First-principles data

At the MACE-MPA-0 (machine-learned potential) level, NbMn (space group R-3m) shows a cell volume (hexagonal axes, 6 atoms) of 91.25 Å³.